DFT results

Calculations on Mg$_{14}$ZnSn intermetallic [P$\bar{6}$m2] with DFT-r2SCAN yield an average Bader charge of Zn of -2.44 e and an average Bader charge of Sn of -3.26 e.

With DFT-r2SCAN, we obtain for Pt$_5$Zn$_4$In intermetallic [P4/mmm] an average Bader charge of Pt of -0.71 e, an average Bader charge of Zn of 0.67 e and an average Bader charge of In of 0.85 e.

Calculations on Li2AuGe [F-43m] with DFT-r2SCAN yield an average Bader charge of Li of 0.86 e, an average Bader charge of Au of -1.32 e and an average Bader charge of Ge of -0.41 e.

With r2SCAN+rVV10, we obtain for Ba2GaTiSe5 [Cmc21] an average Bader charge of Ba of 1.44 e, an average Bader charge of Ga of 1.05 e, an average Bader charge of Ti of 1.60 e and an average Bader charge of Se of -1.11 e.

With DFT-r2SCAN, we obtain for Th4Pt3Au [Imm2] an average Bader charge of Th of 1.79 e, an average Bader charge of Pt of -1.85 e and an average Bader charge of Au of -1.62 e.

Calculations on Na$_2$CaCeTe$_4$ (sodium calcium cerium telluride) [P2/m] with r2SCAN+rVV10 yield an average Bader charge of Na of 0.85 e, an average Bader charge of Ca of 1.46 e, an average Bader charge of Ce of 1.72 e and an average Bader charge of Te of -1.22 e.

With DFT-r2SCAN, we obtain for SrGeOS [Pbcm] an average Bader charge of Sr of 1.56 e, an average Bader charge of Ge of 1.08 e, an average Bader charge of O of -1.36 e and an average Bader charge of S of -1.28 e.

With DFT-r2SCAN, we obtain for Zr$_3$Ti$_2$Si$_3$ (zirconium titanium silicide) [P6$_3$/mcm] an average Bader charge of Zr of 1.17 e, an average Bader charge of Ti of 1.12 e and an average Bader charge of Si of -1.92 e.

Calculations on MoO(OH) [P2$_1$/m] with r2SCAN+U+rVV10 yield an average Bader charge of Mo of 1.96 e, an average Bader charge of O of -1.31 e and an average Bader charge of H of 0.65 e.

With DFT-r2SCAN, we obtain for EuNi9In2 [P4/mbm] an average Bader charge of Eu of 1.34 e, an average Bader charge of Ni of -0.24 e and an average Bader charge of In of 0.42 e.

With DFT-r2SCAN, we obtain for Hf$_2$Rh$_3$In intermetallic [P$\bar{3}$m1] an average Bader charge of Hf of 1.72 e, an average Bader charge of Rh of -1.27 e and an average Bader charge of In of 0.38 e.

With r2SCAN+rVV10, we obtain for Sb$_2$S$_6$O$_{21}$ [P$\bar{1}$] an average Bader charge of Sb of 2.26 e, an average Bader charge of S of 4.00 e and an average Bader charge of O of -1.36 e.

Calculations on C$_6$H$_5$N$_2$NaO$_6$ [C2] with r2SCAN+rVV10 yield an average Bader charge of Na of 0.90 e, an average Bader charge of C of 0.24 e, an average Bader charge of O of -0.76 e, an average Bader charge of N of 0.30 e and an average Bader charge of H of 0.32 e.

With DFT-r2SCAN, we obtain for Ta3Nb7 [C2/m] an average Bader charge of Ta of -0.16 e and an average Bader charge of Nb of 0.07 e.

With r2SCAN+U+rVV10, we obtain for RbTlMnCl$_4$ (rubidium thallium manganese chloride) [P2$_1$/m] an average Bader charge of Rb of 0.86 e, an average Bader charge of Tl of 0.78 e, an average Bader charge of Mn of 1.37 e and an average Bader charge of Cl of -0.75 e.

With DFT-r2SCAN, we obtain for Rb$_3$AuF$_8$ (rubidium gold fluoride) [P6$_3$mc] an average Bader charge of Rb of 0.91 e, an average Bader charge of Au of 2.19 e and an average Bader charge of F of -0.61 e.

Calculations on TbMn$_2$ intermetallic [Cmcm] with DFT-r2SCAN yield an average Bader charge of Tb of 1.18 e and an average Bader charge of Mn of -0.59 e.

With DFT-r2SCAN, we obtain for RhZn2Al [I4/mmm] an average Bader charge of Rh of -1.67 e, an average Bader charge of Zn of -0.01 e and an average Bader charge of Al of 1.69 e.

With DFT-r2SCAN, we obtain for TaNb$_2$Sn intermetallic [P4$_2$/mmc] an average Bader charge of Ta of 0.24 e, an average Bader charge of Nb of 0.35 e and an average Bader charge of Sn of -0.94 e.

With DFT-r2SCAN, we obtain for K$_3$CoH$_6$ (potassium cobalt hydride) [Pnma] an average Bader charge of K of 0.80 e, an average Bader charge of Co of 0.48 e and an average Bader charge of H of -0.48 e.

With r2SCAN+rVV10, we obtain for AgNbO(SeO$_3$)$_2$ [Cmcm] an average Bader charge of Ag of 0.75 e, an average Bader charge of Nb of 2.92 e, an average Bader charge of Se of 2.15 e and an average Bader charge of O of -1.14 e.

Calculations on CrPSe$_3$ [P$\bar{1}$] with r2SCAN+rVV10 yield an average Bader charge of Cr of 1.22 e, an average Bader charge of P of 0.37 e and an average Bader charge of Se of -0.53 e.

With DFT-r2SCAN, we obtain for MgCoAs (magnesium cobalt arsenide) [Pnma] an average Bader charge of Mg of 1.64 e, an average Bader charge of Co of -0.29 e and an average Bader charge of As of -1.35 e.

Calculations on Ba$_2$Pd$_6$CuP (barium palladium copper phosphide) [R$\bar{3}$m] with DFT-r2SCAN yield an average Bader charge of Ba of 1.31 e, an average Bader charge of Pd of -0.41 e, an average Bader charge of Cu of -0.07 e and an average Bader charge of P of -0.11 e.

With r2SCAN+rVV10, we obtain for CsBr$_3$ (cesium bromide) [Pnma] an average Bader charge of Cs of 0.85 e and an average Bader charge of Br of -0.28 e.

Calculations on ZrAu6In [C2/m] with DFT-r2SCAN yield an average Bader charge of Zr of 1.88 e, an average Bader charge of Au of -0.46 e and an average Bader charge of In of 0.87 e.

Calculations on Fr$_2$Th(AsO$_4$)$_2$ [I4$_1$/amd] with DFT-r2SCAN yield an average Bader charge of Fr of 0.91 e, an average Bader charge of Th of 2.91 e, an average Bader charge of As of 2.80 e and an average Bader charge of O of -1.29 e.

With r2SCAN+rVV10, we obtain for RbGdCl$_4$ (rubidium gadolinium chloride) [P2/c] an average Bader charge of Rb of 0.87 e, an average Bader charge of Gd of 2.10 e and an average Bader charge of Cl of -0.74 e.

Calculations on Li2PtSb [F-43m] with DFT-r2SCAN yield an average Bader charge of Li of 0.86 e, an average Bader charge of Pt of -1.48 e and an average Bader charge of Sb of -0.25 e.

With r2SCAN+rVV10, we obtain for C10H9ClO2 [P-1] an average Bader charge of C of 0.15 e, an average Bader charge of H of 0.13 e, an average Bader charge of O of -1.25 e and an average Bader charge of Cl of -0.25 e.

With r2SCAN+rVV10, we obtain for C$_4$H$_7$N$_3$O$_5$S [Cc] an average Bader charge of C of 0.93 e, an average Bader charge of H of 0.45 e, an average Bader charge of O of -1.37 e, an average Bader charge of N of -1.34 e and an average Bader charge of S of 4.04 e.

With DFT-r2SCAN, we obtain for C14 Laves phase TmTc2 an average Bader charge of Tm of 1.47 e and an average Bader charge of Tc of -0.74 e.